r²SCAN run on LaAu2Ga2 (I4/mmm) finished: unit cell volume (10 atoms) = 208.9 Å³
r²SCAN run on ZrNiSb (Pnma) finished: volume of the unit cell = 213.6 Å³, number of atoms in the cell = 12
GGA-PBE run on rock-salt indium nitride finished: unit cell volume = 103.6 Å³, number of atoms in the cell = 8
r²SCAN run on LaSc2Ag2In2 (R-3m) finished: unit cell volume (hexagonal axes, Z = 3) = 509.7 Å³
LDA run on Sb4Al4NAs7 (R3m) finished: conventional cell volume (hexagonal axes, 48 atoms) = 1179 Å³
r²SCAN run on Ni (Fm-3m) finished: unit-cell volume (4 atoms) = 42.17 Å³
GGA-PBEsol run on Zr2PdNi3In2 (P-4m2) finished: unit cell volume = 126.0 Å³, number of atoms in the cell = 8
HSE run on NaInTi2O6 (Pmc21) finished: unit cell volume = 212.8 Å³, number of atoms in the cell = 20, volume per atom = 10.64 Å³